La8Sn2Si in C2/m, #12 by r²SCAN => hull distance 76 meV/atom, cohesive energy of the solid 4.39 eV per atom, DOS at EF 1.03 per eV per atom, band-structure Sommerfeld coefficient γ_band 26.8 mJ/(mol K²), density 6.46 g/cm^3, SOC-corrected formation energy -0.518 eV per atom
CaPtAgGa2 in P4/nmm, #129 by r²SCAN => hull distance 24 meV/atom, cohesive energy of the solid 3.92 eV per atom, DOS at EF 0.48 per eV per atom, band-structure Sommerfeld coefficient γ_band 5.60 mJ/(mol K²), density 8.16 g/cm^3, SOC-corrected formation energy -0.649 eV per atom
Sc3Pd2Ga9 in Immm, #71 by r²SCAN => hull distance 7 meV/atom, cohesive energy of the solid 3.88 eV per atom, DOS at EF 0.22 per eV per atom, band-structure Sommerfeld coefficient γ_band 7.1 mJ/(mol K²), density 6.93 g/cm^3
Pd13P2 in P-1 by r²SCAN => hull distance 41 meV/atom, cohesive energy of the solid 4.27 eV per atom, DOS at EF 0.43 per eV per atom, band-structure Sommerfeld coefficient γ_band 15.3 mJ/(mol K²), density 10.55 g/cm^3